1. rhombohedral Al5 As4 In2 Sb3 (space group R3m): DFT-LDA unit-cell volume (hexagonal axes, Z = 3) 1104 Å³, volume per atom 26.29 Å³
2. ferroelectric NaNO2: MACE-MPA-0 (machine-learned potential) conventional cell volume 112.3 Å³, number of formula units Z 2
3. CsTlSb2O4 (space group C2): r²SCAN+rVV10 unit cell volume 357.1 Å³, number of atoms in the cell 16
4. monoclinic C3H5N2O4PZn (space group P21/c): r²SCAN+rVV10 volume of the unit cell (Z = 4) 661.1 Å³
5. triclinic Hg1 Pb2 Se1 Te2 (space group P1): DFT (PBEsol) unit cell volume 186.1 Å³, number of atoms in the cell 6
6. In2MoWN6 (space group R3): DFT (PBEsol) cell volume (hexagonal axes) 361.2 Å³, number of atoms in the cell 30
7. moissanite-6H (SiC): DFT (PBEsol) cell volume 124.1 Å³, number of formula units Z 6
8. hexagonal FeNiGe: MACE-MPA-0 (machine-learned potential) unit cell volume 73.47 Å³, number of formula units Z 2
9. Ta6B4AlSi (space group C2/m): PET-MAD-S 1.6 (machine-learned potential) unit cell volume 330.3 Å³, number of formula units Z 2, volume per atom 13.76 Å³
10. tetragonal SrSnO3 (space group I4/mcm): DFT (PBEsol) cell volume V 264.1 Å³, number of atoms in the cell 20
11. tetragonal B1 P3 Ta8 (space group P422): PET-MAD-S 1.6 (machine-learned potential) unit cell volume (Z = 1) 177.6 Å³
12. trigonal Hf2 Si3 Ti1 (space group P-3m1): DFT (r2SCAN) unit-cell volume 109.1 Å³, number of formula units Z 1
13. rhombohedral Al1 In1 Mg1 O6 Sn1 (space group R3): DFT (PBEsol) unit cell volume (hexagonal axes, 30 atoms) 329.3 Å³, volume per atom 10.98 Å³
14. Ag2ZnSnS4 (space group I-42m): PET-OMAD-S (machine-learned potential) unit cell volume 356.0 Å³, number of atoms in the cell 16, volume per atom 22.25 Å³
15. Sc2AlIn3Se6 (space group Cm): hybrid DFT (HSE06) (remark: doubtful: the cells may differ in a second way, such as a distortion that only some of them made, so their differences needn't come from the stated change) unit cell volume 632.9 Å³, number of formula units Z 2
16. diamond cubic Si (space group Fd-3m): DFT (PBE) unit-cell volume (8 atoms) 163.6 Å³